[r²SCAN] SrZrWO6 (P-31c): vibrational free energy (50 K) = 65 meV/atom, vibrational free energy (100 K) = 63 meV/atom, vibrational free energy (200 K) = 52 meV/atom, vibrational free energy (298 K) = 33 meV/atom, vibrational free energy (600 K) = -60 meV/atom, vibrational free energy (1000 K) = -239 meV/atom
[r²SCAN] CsCl-type ScPd: vibrational free energy (50 K) = 24 meV/atom, vibrational free energy (100 K) = 18 meV/atom, vibrational free energy (200 K) = -7 meV/atom, vibrational free energy (298 K) = -44 meV/atom, vibrational free energy (600 K) = -199 meV/atom, vibrational free energy (1000 K) = -464 meV/atom
[r²SCAN] Sr3Y2Ge3O12 (Ia-3d): vibrational free energy (50 K) = 64 meV/atom, vibrational free energy (100 K) = 63 meV/atom, vibrational free energy (200 K) = 53 meV/atom, vibrational free energy (298 K) = 36 meV/atom, vibrational free energy (600 K) = -53 meV/atom, vibrational free energy (1000 K) = -227 meV/atom
[r²SCAN+U] vanadium dioxide (I4/m): vibrational free energy (50 K) = 76 meV/atom, vibrational free energy (100 K) = 75 meV/atom, vibrational free energy (200 K) = 69 meV/atom, vibrational free energy (298 K) = 57 meV/atom, vibrational free energy (600 K) = -16 meV/atom, vibrational free energy (1000 K) = -166 meV/atom